compound & symmetry & method & remark & result \\
\hline
tribarium tungstate (Ba$_{3}$WO$_{6}$) & P2$_{1}$/c & r²SCAN & - & unit cell volume (Z = 2) 339.4 Å³ \\
Nb2AsN & P63/mmc & PBE & - & volume of the unit cell 114.1 Å³; number of atoms in the cell 8 \\
lutecium (Lu) & P6$_{3}$/mmc & r²SCAN & - & cell volume V (2 atoms) 57.99 Å³ \\
LuCuTe2 & P3m1 & r2SCAN+D4 & - & unit cell volume (Z = 1) 108.0 Å³ \\
MnGeO3 & Cmcm & rigid-ion Morse (force field) & not the ground state & cell volume V (Z = 4) 196.9 Å³; volume per atom 9.844 Å³ \\
MnNiMgF$_{6}$ & Pmn2$_{1}$ & r2SCAN+U & - & volume of the conventional unit cell 211.1 Å³; number of atoms in the cell 18 \\
CuPt$_{2}$Co & P4/mmm & optPBE-vdW & - & conventional cell volume 55.49 Å³; number of atoms in the cell 4 \\
alpha-tin(II) oxide & - & vdW-DF2 & doubtful: it relaxed to a cell whose proportions differ from the given one's by over 8% & volume of the unit cell (Z = 2) 89.33 Å³ \\
Ba2NbSnO6 & Fm-3m & MACE-MPA-0 (machine-learned potential) & - & volume of the conventional unit cell (40 atoms) 594.3 Å³ \\
ReSSe & P6$_{3}$mc & PBE+D3(BJ) & - & conventional cell volume (Z = 2) 107.2 Å³ \\
ordered FeSi$_{0.75}$Ge$_{1.25}$ & C2 & r²SCAN & - & cell volume V (24 atoms) 376.8 Å³; volume per atom 15.70 Å³ \\
FeCoNi6 & P4/mmm & r²SCAN & - & unit cell volume (8 atoms) 86.08 Å³ \\
In$_{3}$Bi$_{2}$S$_{7}$ & Cmc2$_{1}$ & r2SCAN+rVV10 & - & unit cell volume 1177 Å³; number of atoms in the cell 48 \\
CaB2O2(OH)4 & C2/c & r²SCAN & - & volume of the conventional unit cell (Z = 4) 421.7 Å³; volume per atom 8.110 Å³ \\
BaLi$_{2}$AsP & I4mm & SOGGA11-X & - & cell volume 208.4 Å³; number of atoms in the cell 10 \\
ordered Sn$_{0.25}$Si$_{0.75}$ & Cm & SevenNet-l3i5 (machine-learned potential) & - & cell volume V (8 atoms) 191.6 Å³ \\